We ran r²SCAN on LiAuPo (F-43m, cubic) and found that its volume of the unit cell (Z = 4) is 291.6 Å³.
We ran WC on intermetallic Pd2CuGa (P4/mmm, tetragonal) and found that its unit cell volume is 54.64 Å³, its number of formula units Z is 1 and its volume per atom is 13.66 Å³.
When BaPbTiSnO6 (Aem2, orthorhombic) is calculated with GGA-PBE, the unit-cell volume is 609.6 Å³, the number of formula units Z is 4 and the volume per atom is 15.24 Å³.
We ran SevenNet-l3i5 (machine-learned potential) on intermetallic IrCo5Al6 (Cmmm, orthorhombic) and found that its volume of the conventional unit cell (24 atoms) is 288.4 Å³.
We ran rev-vdW-DF2 on ZrSe2 (R-3m) and found that its volume of the unit cell (hexagonal axes) is 234.2 Å³ and its number of atoms in the cell is 9.
We ran GGA-PBEsol on intermetallic CaZnSn (P63/mmc, hexagonal) and found that its volume of the conventional unit cell is 141.6 Å³ and its number of atoms in the cell is 6.
We ran rigid-ion Morse (force field) on Ba2SrTi3O9 (barium strontium titanium oxide) (Amm2, orthorhombic) (remark: doubtful) and found that its unit-cell volume (Z = 2) is 377.3 Å³.
When BiScCl6 (R3) is calculated with r²SCAN, the cell volume (hexagonal axes) is 726.0 Å³, the number of formula units Z is 3 and the volume per atom is 30.25 Å³.
We ran HSE06+D3 on C2H8IN (C2/m, monoclinic) and found that its unit cell volume is 545.0 Å³ and its number of formula units Z is 4.
We ran r²SCAN+rVV10 on Cs2TlI4 (I4/mmm) and found that its volume of the unit cell is 701.3 Å³ and its number of formula units Z is 2.
When Cd2SnO4 (Pbam) is calculated with MACE-MPA-0 (machine-learned potential), the cell volume is 184.8 Å³ and the number of formula units Z is 2.
When FeB-type TiSi (Pnma) is calculated with r²SCAN, the unit-cell volume (8 atoms) is 117.9 Å³ and the volume per atom is 14.74 Å³.
When FePt2Ni (P4/mmm) is calculated with MACE-MPA-0 (machine-learned potential), the unit-cell volume is 55.12 Å³ and the number of formula units Z is 1.
We ran r²SCAN on hexagonal close-packed Mo and found that its unit-cell volume is 32.00 Å³, its number of atoms in the cell is 2 and its volume per atom is 16.00 Å³.
When intermetallic ScMn2Al3 (Pmmm, orthorhombic) is calculated with r²SCAN, the cell volume V is 94.14 Å³ and the number of atoms in the cell is 6.
We ran r²SCAN on YMgAuO3 (R3m) and found that its cell volume V (hexagonal axes) is 265.5 Å³ and its number of atoms in the cell is 18.
When YScO3 (yttrium scandium oxide) (R32, rhombohedral) is calculated with MACE-MPA-0+D3(BJ) (machine-learned potential), the cell volume V (hexagonal axes) is 395.3 Å³, the number of formula units Z is 6 and the volume per atom is 13.18 Å³.
When intermetallic WRu3 (P-6m2, hexagonal) is calculated with r²SCAN, the unit cell volume (4 atoms) is 56.52 Å³ and the volume per atom is 14.13 Å³.
When intermetallic BaAg2 (Cmmm, orthorhombic) is calculated with PET-MAD-S 1.6 (machine-learned potential), the volume of the conventional unit cell is 176.5 Å³ and the number of formula units Z is 2.
When Li3AlTe3 (lithium aluminum telluride) (Pm, monoclinic) is calculated with r²SCAN, the unit cell volume is 750.7 Å³ and the number of formula units Z is 4.
When Sn4SeS5Te2 (P1, triclinic) is calculated with rVV10, the unit cell volume is 319.4 Å³, the number of atoms in the cell is 12 and the volume per atom is 26.62 Å³.
We ran rev-vdW-DF2 on Hf2PtSe4Te2 (Cm, monoclinic) and found that its volume of the conventional unit cell (18 atoms) is 456.2 Å³.
When InGaSSe (R3m) is calculated with SevenNet-0+D3(BJ) (machine-learned potential), the unit cell volume (hexagonal axes) is 306.0 Å³ and the number of formula units Z is 3.
When CaPbCdO2ICl (Cm, monoclinic) is calculated with r²SCAN, the cell volume V is 326.6 Å³ and the number of formula units Z is 2.
We ran GGA-PBEsol on HfO2 (hafnium oxide) (Pca21, orthorhombic) and found that its cell volume V (Z = 4) is 132.2 Å³ and its volume per atom is 11.02 Å³.
When Ga3N2As (P3m1) is calculated with r²SCAN, the volume of the conventional unit cell is 88.28 Å³ and the number of formula units Z is 1.
When V3Mo3Ge2 (vanadium molybdenum germanide) (R32, rhombohedral) is calculated with HSE, the unit cell volume (hexagonal axes) is 332.9 Å³ and the number of atoms in the cell is 24.
When CsCuS (cesium copper sulfide) (Cmcm, orthorhombic) is calculated with GGA-PBE, the unit-cell volume (Z = 4) is 466.7 Å³.
We ran r²SCAN on Hf2TiCS2 (R3m, rhombohedral) and found that its cell volume (hexagonal axes, 18 atoms) is 268.0 Å³.
When Li2Mg4BiSbTe2 (Cm) is calculated with r²SCAN+rVV10, the volume of the unit cell (Z = 2) is 569.0 Å³ and the volume per atom is 28.45 Å³.
We ran r²SCAN on NaCa6GdF16 (sodium calcium gadolinium fluoride) (P-6m2, hexagonal) and found that its cell volume V is 292.3 Å³, its number of formula units Z is 1 and its volume per atom is 12.18 Å³.
When intermetallic Na2Pd2Sn (R-3m, rhombohedral) is calculated with r²SCAN, the unit-cell volume (hexagonal axes) is 916.7 Å³ and the number of formula units Z is 9.